r2SCAN meta-GGA gives DyEr6S8 (dysprosium erbium sulfide) [Fm-3m, #225] a unit cell volume (Z = 4) of 1287 Å³ and a volume per atom of 21.45 Å³. r2SCAN meta-GGA predicts that Mg3SbAs [P3m1] has a unit cell volume (Z = 1) of 118.4 Å³. r2SCAN0 gives Hf7OsO16 (hafnium osmium oxide) [Fm-3m, #225] a unit cell volume (96 atoms) of 1006 Å³. r2SCAN meta-GGA predicts that intermetallic Ba3Pd2Tl [P-3m1, #164] has a unit cell volume (6 atoms) of 190.7 Å³ and a volume per atom of 31.79 Å³.